- AgRuH₂Cl₈ (P-1, triclinic): r²SCAN+rVV10 H-site V_zz 1.90 ×10²¹ V/m², hydrogen electric field gradient (EFG) asymmetry parameter 0.05, absolute value of eQV_zz/h at the hydrogen nucleus 0.131 MHz, H NQR frequency ν_NQR (highest line) 0.100 MHz